Simulation summary

We ran SOGGA on AgSr₂O₂I in R-3m, No. 166 and found that its refractive index at 193 nm is 2.335, its extinction coefficient at 193 nm is 1.251, its n∞ (orientational average) is 2.086 and its extraordinary minus ordinary refractive index is -0.026.